Simulation summary

Calculations on GeSeS (P-1) with r2SCAN+rVV10 yield a volume of the conventional unit cell (Z = 8) of 641.5 Å³.